First-principles data

Ge4 N16 Ti19 in R3̄m
functional: DFT-r2SCAN
E_surf for the lowest-energy termination of the most easily formed face: 1.02 J m⁻²

H2 Hf2 N3 in R3̄m
functional: r2SCAN+D4
E_surf for the lowest-energy termination of the most easily formed face: 0.21 J m⁻²
electron work function for the energetically most favorable surface orientation and termination: 2.05 eV